Simulation summary

Na₄NpO₄(OH)₃·2H₂O (P1̄, no. 2) / r²SCAN / elastic constant C11: 63.5 GPa / elastic constant C12: 19.8 GPa / elastic constant C13: 27.3 GPa / elastic constant C22: 57.0 GPa / elastic constant C23: 22.3 GPa / elastic constant C33: 71.7 GPa